Calculations on tetragonal Al2Ca4N in I41/amd with r2SCAN yield an unsigned quadrupole coupling constant (QCC) of N of 0.264 MHz and a highest ν_NQR(N) of 0.198 MHz.

Calculations on tetragonal Ag2YCa2 in P4/mbm with r2SCAN yield a 11 component of the elastic stiffness tensor in Voigt notation of 68.2 GPa, a 12 component of the elastic stiffness tensor in Voigt notation of 30.1 GPa, a 13 component of the elastic stiffness tensor in Voigt notation of 34.8 GPa, a 33 component of the elastic stiffness tensor in Voigt notation of 51.6 GPa, a 44 component of the elastic stiffness tensor in Voigt notation of 25.6 GPa and a 66 component of the elastic stiffness tensor in Voigt notation of 18.9 GPa.